DFT results

Ni3Pd2Pt3 in C2/m, no. 12 was studied in r2SCAN, where its distance to the convex hull equals 49 meV per atom, its cohesive energy per atom equals 4.95 eV atom⁻¹, its density of states at the Fermi energy equals 0.75 per eV per atom, its unrenormalised electronic heat capacity coefficient equals 14.24 mJ/(mol K²), its density ρ equals 14.67 g/cm³ and its formation energy per atom including spin-orbit coupling equals -0.048 eV atom⁻¹.